Simulation summary

HSE06 with spin-orbit coupling predicts that monoclinic MgWO4 (single point on the r2SCAN geometry) has a calculated band gap E_g of 4.87 eV. In experiments on it, the band gap is 4.06 eV (wolframite, direct, optical absorption). r²SCAN+U+rVV10 predicts that Cl8 Co2 Rb1 Sc1 in C2/m, #12 has a formation energy per atom of -1.66 eV/atom. r2SCAN gives the (001) surface of Pd4 S1 in P-42_1c, #114 (terminated by 2 Pd, with 2 Pd beneath) a work function Φ of 4.67 eV. HSE06 gives Mg on In's site next to Ti on In's site in bixbyite In2O3 in Ia-3 (remark: shallow levels aren't counted) a lower limit of the stable charge-state range of 0 e. HSE06+SOC predicts that hole carriers in Al2 O7 Si1 Sr2 in P2_1, #4 (remark: The holes are so heavy that they may hop rather than move in bands, which the calculation assumes) has a maximum PF/τ at 300 K of 8.3 ×10¹⁰ W/(m K² s), a maximum PF/τ at 600 K of 9.7 ×10¹⁰ W/(m K² s) and a maximum PF/τ at 900 K of 9.6 ×10¹⁰ W/(m K² s). r²SCAN+rVV10 predicts that Mg1 Se4 Sn2 Sr1 in P2/m, #10 has an energy separation between the two highest valence bands of 1.12 eV. r2SCAN gives Cu4 Ge2 La3 in C2/m, #12 an Im ε_inter at ħω = 0.5 eV of 38, an Im ε_inter at ħω = 0.75 eV of 31, an Im ε_inter at ħω = 1 eV of 34, an Im ε_inter at ħω = 1.25 eV of 31, an Im ε_inter at ħω = 1.5 eV of 26 and an Im ε_inter at ħω = 2 eV of 13. r2SCAN gives Hf2 In1 P1 in R3m, #160 a 5d-projected electron count per Hf site in the occupied bands of 3.2, an occupied Hf 5d band center relative to the Fermi level of -2.72 eV, a 5s-projected electron count per In site in the occupied bands of 1.2, an occupied In 5s band center relative to the Fermi level of -5.49 eV, a 5p-projected electron count per In site in the occupied bands of 2.2 and an occupied In 5p band center relative to the Fermi level of -2.46 eV. r²SCAN+SOC gives Cr2 Ni1 Pt5 in Pbam, #55 an orbital moment per Cr atom (M ∥ c) of 0.104 μB, an orbital moment per Ni atom (M ∥ c) of 0.014 μB, an orbital moment per Cr atom (M ∥ a) of 0.106 μB and an orbital moment per Ni atom (M ∥ a) of 0.016 μB. r2SCAN predicts that Pt9 Sn2 Zn1 in P4/mmm, #123 has an Im ε_inter at ħω = 0.5 eV of 28, an Im ε_inter at ħω = 0.75 eV of 24, an Im ε_inter at ħω = 1 eV of 31, an Im ε_inter at ħω = 1.25 eV of 33, an Im ε_inter at ħω = 1.5 eV of 40 and an Im ε_inter at ħω = 2 eV of 43. r²SCAN+U predicts that F5 Hg2 Mo1 in C2/m, #12 has a PDOS(E_F) of mercury 5d orbitals per eV per atom of Hg of 0.008, a PDOS(E_F) of molybdenum 4d orbitals per eV per atom of Mo of 0.38 and a PDOS(E_F) of fluorine 2p orbitals per eV per atom of F of 0.022. r2SCAN predicts that Hf1 Ni1 Zn11 in C2/m, #12 has a reflectance at 450 nm of 55 %, a reflectance at 550 nm of 55 %, a reflectance at 633 nm of 55 % and a reflectance at 650 nm of 55 %. G0W0+BSE gives Al1 Ba2 O6 Ta1 in Fm-3m, #225 (same cell size and shape as Sr2AlTaO6) a binding energy of the lowest zero-momentum exciton of 0.885 eV and a refractive index at 589 nm including excitonic effects of 2.115. r2SCAN gives Ba1 Ir2 Ti2 in I4/mmm, #139 a formation energy per atom of -0.62 eV/atom. r²SCAN+rVV10 with HSE06 band edges gives O on N's site in C9H10N4S2 in P-1 (site 2i at 0.39 0.29 0.87, in equilibrium with the phases into which the crystal would decompose) (remark: further charges may be stable) an energy of defect formation with the Fermi level at the gap centre of 2.89 eV. r2SCAN gives Ge49S51 glass (at.%) (remark: a learned potential made the glass) a static dielectric constant of 19.006. r2SCAN gives Ca2 Ga1 Pd3 Si4 in P-4m2, #115 an ω_p of 5.15 eV, an RMS Fermi velocity of 7.25 ×10⁵ m/s, a figure of merit ρ_0λ of 13.9 ×10⁻¹⁶ Ω m², a minimum unscreened plasma frequency of 3.92 eV, a plasma frequency along the direction where it is highest of 5.67 eV and a resistivity–mean free path product along the best axis of 11.8 ×10⁻¹⁶ Ω m². r2SCAN predicts that La2 Na1 O6 Ta1 in P2_1/c, #14 (+1% axial strain in the [100] direction) has an a of 5.749 Å, a unit-cell parameter b of 5.952 Å, a lattice parameter c of 9.896 Å, a calculated density of 6.888 g/cm³, an average nearest-neighbor distance ⟨d_NN⟩ of 2.104 Å and a shortest La–X distance (X in the first shell) of 2.379 Å. PBEsol+DMFT gives In3 Ni2 in P-3m1, #164 a largest persistent d-electron local moment in the paramagnet of 0.049 μB, a largest equal-time local magnetic moment of any d shell of 0.953 μB and a m*/m_band of 1.213. r2SCAN gives Be2 Cu1 Ga1 Se4 in I-42m, #121 an orientation-averaged linear expansion coefficient α(300 K) of 8.7 ×10⁻⁶ K⁻¹, an average linear CTE (300–1000 K) of 9.9 ×10⁻⁶ K⁻¹, a full-QHA average linear expansion coefficient α at 300 K of 9.0 ×10⁻⁶ K⁻¹, a mode-averaged Grüneisen parameter ⟨γ⟩ at T = 300 K of 1.03, a (∂P/∂T)_V at 300 K of 1.9 MPa/K and a ΔV_ZP/V_static of 0.67 % of volume. r²SCAN+U+rVV10 gives C2H7K2NO13V2 in P-1, #2 an energy above the convex hull of 447 meV per atom and a calculated density of 2.45 g/cm³. r2SCAN predicts that La1 Ru1 Zn2 in C2/c, #15 has a 5d-projected electron count per La site in the occupied bands of 2.5, an occupied La 5d band center relative to the Fermi level of -2.36 eV, a 4f-projected electron count per La site in the occupied bands of 0.3, an occupied La 4f band center relative to the Fermi level of -1.54 eV, a 4d-projected electron count per Ru site in the occupied bands of 7.6 and an occupied Ru 4d band center relative to the Fermi level of -2.00 eV. r²SCAN+rVV10 gives Sr2GaBi4 in I4/mmm a lightness (L*) of 88, an a* value of 0.00, a b* of 2 and a chroma (C*_ab) of 2. PET-OMat-S (machine-learned potential) predicts that Fe2 Mn1 Nb3 in P4/mmm, #123 (remark: without LO-TO splitting) has a top zone-centre optical mode of 253 1/cm.